DFT results

Q: What does rVV10 give for rhombohedral Sr2TeI2 (space group R-3m, No. 166)?
A: The mean atomic volume is 42.0 Å³ per atom.

Task: estimate the HSE result for tetragonal Pd4Se (space group P-421c, No. 114).
Answer: min. optical phonon freq. at Γ (imag. as negative) 65.91 cm^-1